Simulation summary

Crystal; Space group; Method; Result
Mg2RuIrSn4; Amm2; r2SCAN; "cell volume V 325.9 Å³; number of formula units Z 2"
CaCdHf2O6; R3, #146; r2SCAN; "cell volume V (hexagonal axes) 399.9 Å³; number of atoms in the cell 30"
PSI3; R3m, #160; optB86b-vdW; "unit cell volume (hexagonal axes) 623.7 Å³; number of atoms in the cell 15; volume per atom 41.58 Å³"
hcp yttrium; P63/mmc, #194; PBE+D3; conventional cell volume (2 atoms) 63.02 Å³
La2ScTiO6; Fm-3m, #225; PBEsol; "unit cell volume 499.4 Å³; number of formula units Z 4"
Cs3RbTe2Cl8Br4; P-4m2; PET-MAD-S 1.6 (machine-learned potential); unit cell volume (18 atoms) 607.0 Å³
MoCuAl4; I4/mmm, #139; PBEsol; unit cell volume (Z = 2) 208.1 Å³
In2SeS; P-6m2, #187; LDA; "unit cell volume 211.5 Å³; number of formula units Z 2"
CoPt2Zn; I4/mmm, #139; PBE; conventional cell volume (Z = 2) 112.6 Å³
cubic antiperovskite Ca3SnO; -; SevenNet-l3i5 (machine-learned potential); "unit cell volume 114.1 Å³; number of atoms in the cell 5"
Ir4In3Pb3; P2/m; PET-MAD-S 1.6 (machine-learned potential); "cell volume (Z = 1) 206.5 Å³; volume per atom 20.65 Å³"
NaBi3; P63/mmc, #194; PBEsol; cell volume (Z = 2) 234.1 Å³
Cs2AgAuCl5F; Fmm2, #42; HSE06; "volume of the conventional unit cell (Z = 4) 1220 Å³; volume per atom 30.50 Å³"
InGa4As5; R3m, #160; GFN1-xTB (tight binding); "unit cell volume (hexagonal axes) 727.6 Å³; number of formula units Z 3"
Bi6Hf9Te16; P3, #143; r²SCAN+rVV10; "unit cell volume (Z = 1) 1003 Å³; volume per atom 32.36 Å³"
sylvanite AgAuTe4; -; LDA; "unit cell volume 310.7 Å³; number of atoms in the cell 12"